| Formula | Space group | Functional | Result |
|---|---|---|---|
| Ga7Ge2 | Pmna, #53 | r²SCAN | unit-cell volume 1449 Å³; number of formula units Z 8; volume per atom 20.12 Å³ |
| GaB4P4Sb | Imm2, #44 | r²SCAN | volume of the unit cell 288.0 Å³; number of formula units Z 2; volume per atom 14.40 Å³ |
| HgCdSe2 | P3m1 | Stillinger-Weber (force field) | unit cell volume 111.7 Å³; number of formula units Z 1 |
| BaZnGe | P63/mmc, #194 | PBE | unit cell volume 169.1 Å³; number of atoms in the cell 6 |
| KCu3Se2 | C2/m, #12 | r²SCAN | cell volume V (Z = 4) 471.1 Å³; volume per atom 19.63 Å³ |
| AgGaGeTe4 | I-4 | r2SCAN+rVV10 | unit cell volume 439.9 Å³; number of atoms in the cell 14 |
| Ni4InGaAl2 | Pmmm, #47 | PBE | cell volume V (8 atoms) 105.3 Å³; volume per atom 13.17 Å³ |
| VNi3 | P63/mmc, #194 | mBEEF | volume of the unit cell 86.34 Å³; number of atoms in the cell 8 |
| Hf3C2 | R-3m, #166 | r²SCAN | unit-cell volume (hexagonal axes) 223.5 Å³; number of atoms in the cell 15 |
| NbAsP | C2/m, #12 | r²SCAN | volume of the unit cell (12 atoms) 204.3 Å³ |
| Ag8Cd15PdAl8O32 | C2, #5 | r²SCAN | unit cell volume (128 atoms) 1820 Å³; volume per atom 14.22 Å³ |
| SnHgS2 | R-3m, #166 | PBEsol | cell volume (hexagonal axes) 297.1 Å³; number of formula units Z 3 |
| NaAuC2 | P4/mmm, #123 | r²SCAN | unit cell volume 72.01 Å³; number of formula units Z 1 |
| Zn2SSe | P-4m2 | PET-OMAD-S (machine-learned potential) | unit cell volume 82.95 Å³; number of formula units Z 1; volume per atom 20.74 Å³ |
| Al2PAs | P3m1, #156 | revTPSS | unit-cell volume (4 atoms) 86.99 Å³ |
| HfZrSi2O8 | I-4m2, #119 | LDA | unit cell volume 254.3 Å³; number of formula units Z 2; volume per atom 10.60 Å³ |
| Y3RuZn2 | P4/mmm, #123 | BEEF-vdW | volume of the unit cell 132.1 Å³; number of formula units Z 1 |
| ZrPtZn | Cmcm, #63 | HSE03 | volume of the unit cell 209.5 Å³; number of atoms in the cell 12 |
| cubic calcium fluoride | - | r²SCAN | unit cell volume 160.9 Å³; number of formula units Z 4 |
| strontium subnitride | R-3m, #166 | PBEsol | unit cell volume (hexagonal axes) 257.2 Å³; number of formula units Z 3 |
| Ba3IrZn | P21/m | r2SCAN+rVV10 | cell volume (10 atoms) 380.2 Å³ |
| LiAg2Ge | Fm-3m | PBE | unit cell volume 265.9 Å³; number of atoms in the cell 16; volume per atom 16.62 Å³ |
| LaAuGe2 | R-3m | SG4 | volume of the conventional unit cell (hexagonal axes, 12 atoms) 253.2 Å³; volume per atom 21.10 Å³ |
| SnHgSeTe | P63mc, #186 | rVV10 | conventional cell volume 278.5 Å³; number of formula units Z 2 |